Calculated properties

PtAu3 (No. 12) ((001) plane strained biaxially by -2.4%) was studied in EAM (force field), where its lowest ω_opt(Γ) (< 0 if imaginary) equals 55.29 cm-1.
Within HSE06 hybrid DFT, HfNiZn2 (No. 216) is found to have a lowest ω_opt(Γ) (< 0 if imaginary) of 133.0 cm-1.
Pb2SnSe2Te (No. 156) was studied in r2SCAN meta-GGA, where its lowest ω_opt(Γ) (< 0 if imaginary) equals 25.82 cm-1.
Within PET-OMat-S (machine-learned potential), NaMnSe2 (No. 119) is found to have a lowest ω_opt(Γ) (< 0 if imaginary) of 48.30 cm-1.
Ag2P2O7 (C2/m) was studied in DFT (PBEsol) (remark: doubtful: two programs disagree under PBEsol), where its lowest ω_opt(Γ) (< 0 if imaginary) equals 52.35 cm-1.
Within r2SCAN meta-GGA, CsRb3AuICl2 (No. 6) is found to have a lowest ω_opt(Γ) (< 0 if imaginary) of 24.69 cm-1, a mean high-frequency relative permittivity of 2.689 and a directionally averaged long-wavelength refractive index of 1.640.
TaNbPt2Zn8 (C2/m) was studied in DFT (PBEsol), where its lowest ω_opt(Γ) (< 0 if imaginary) equals -62.32 cm-1.
Within PET-OMat-S (machine-learned potential), AuCuIn2Te4 (I-42m) (on the lattice of AgCuIn2Te4) is found to have a lowest ω_opt(Γ) (< 0 if imaginary) of 21.19 cm-1.
Within r2SCAN meta-GGA, RbReCl6 (R-3) (+0.5% biaxial strain in the (10-10) plane) is found to have a lowest ω_opt(Γ) (< 0 if imaginary) of 43.40 cm-1.
Within DFT (PBEsol), InAu5Al (No. 123) is found to have a lowest ω_opt(Γ) (< 0 if imaginary) of 51.10 cm-1, a phonon-limited basal-plane resistivity at room temperature of 10.82 μΩ·cm, a c-axis ρ_e-ph at room temperature of 10.24 μΩ·cm, an electron-phonon coupling constant λ of 0.483 and an electronic mean free path at room temperature of 9.993 nm.
Within DFT (PBEsol), Mg4ZnS3Se2 (No. 160) ((0001) plane strained biaxially by +0.5%) is found to have a lowest ω_opt(Γ) (< 0 if imaginary) of 34.76 cm-1, a mean high-frequency relative permittivity of 4.835, a directionally averaged long-wavelength refractive index of 2.199 and a birefringence (n_e − n_o) of -0.056.
Within PET-OMat-S (machine-learned potential), MgHfAs2 (R-3m) is found to have a lowest ω_opt(Γ) (< 0 if imaginary) of 94.49 cm-1.